Computed values

Q: What does r²SCAN+rVV10 give for Cr(110) on ZrO2(101) (tetragonal zirconia structure) (remark: this method failed a lab check: a work of adhesion's change between two substrates)?
A: The Young contact angle θY is 108 °.